Calculations on the (100) surface of Li2GeAs2 in Fdd2 with r2SCAN+rVV10 yield a surface formation energy of 0.66 J/m^2.

Calculations on the (01-12) surface of PdNi4 in R-3m with r2SCAN+rVV10 yield a surface formation energy of 2.15 J/m^2.

Calculations on the (101) surface of AgCaSb in Pnma with DFT (r2SCAN) yield a surface formation energy of 0.73 J/m^2.

With r2SCAN+rVV10, we obtain for the (110) surface of InCuTeS in I2_12_12_1 a surface formation energy of 0.50 J/m^2.